First-principles data

NaTiCl2F2 (C2/c) by r²SCAN+U => average titanium spin moment with its induced spin polarisation included 1 μ_B
Ba4GdSbO8 (Cmmm) by r2SCAN => average gadolinium spin moment with its induced spin polarisation included 7 μ_B
KMnP (P4/nmm) by r2SCAN => average manganese spin moment with its induced spin polarisation included 4.54 μ_B
PdSb2O6 (P42/mnm) by r2SCAN => average palladium spin moment with its induced spin polarisation included 1.92 μ_B